r²SCAN+rVV10 run on C12H24CuN10O8 (space group #2) finished: magnetic moment = 0.02 μB per atom
LDA (VWN) run on UIrGe2 (space group #71) finished: magnetic moment = 0.45 μB per atom
r2SCAN meta-GGA run on SrMnS2 (space group #63) finished: magnetic moment = 0.00 μB per atom
DFT-LDA run on Cu2MoBr6 (space group #148), -2.4% equibiaxial strain in (0001) finished: magnetic moment = 0.22 μB per atom
r²SCAN+rVV10 run on PNO5 (space group #2) (remark: the magnetic order is undecided) finished: magnetic moment = 0.07 μB per atom
r2SCAN meta-GGA run on Ti3IrO (space group #140) finished: magnetic moment = 0.00 μB per atom
r2SCAN meta-GGA run on K2EuIrO6 (space group #225) finished: magnetic moment = 0.00 μB per atom
r²SCAN+U run on SrV2O5 (space group #59) finished: magnetic moment = 0.00 μB per atom
DFT (PBEsol) run on RhNiPt3 (space group Cm) finished: magnetic moment = 0.20 μB per atom
r2SCAN meta-GGA run on CeAgSi2 (space group #63) finished: magnetic moment = 0.00 μB per atom
r2SCAN meta-GGA run on CuRuF7 (space group #74) finished: magnetic moment = 0.00 μB per atom
r2SCAN meta-GGA run on LiAgPu2S4 (space group #10) finished: magnetic moment = 1.25 μB per atom
r²SCAN+rVV10 run on AgCu2SbS4 (space group I-42m) finished: magnetic moment = 0.00 μB per atom
r2SCAN meta-GGA run on CaFeSn2 (space group #63) finished: magnetic moment = 0.00 μB per atom
r2SCAN meta-GGA run on LiBa3Os2O9 (space group #194) finished: magnetic moment = 0.20 μB per atom
r2SCAN meta-GGA run on CoPd2Te4 (space group #12) finished: magnetic moment = 0.00 μB per atom
r2SCAN meta-GGA run on U2In3Sn3 (space group #47) finished: magnetic moment = 0.00 μB per atom
r²SCAN+rVV10 run on C6H5O4N3 (space group #2) finished: magnetic moment = 0.00 μB per atom
r2SCAN meta-GGA run on HfMnCo4 (space group #216) finished: magnetic moment = 1.58 μB per atom
r²SCAN+rVV10 run on Ag3PSe4 (space group Pmn21) finished: magnetic moment = 0.00 μB per atom
r²SCAN+U run on Na3UF7 (space group Cm) finished: magnetic moment = 0.18 μB per atom
HSE06 hybrid DFT run on wurtzite ZnSe finished: magnetic moment = 0.00 μB per atom
r²SCAN+U run on Ba2CaCuNi2F14 (space group C2/c) finished: magnetic moment = 0.00 μB per atom
DFT (PBEsol) run on CoPd5 (space group P-6m2), +1.6% biaxial strain in the (0001) plane finished: magnetic moment = 0.63 μB per atom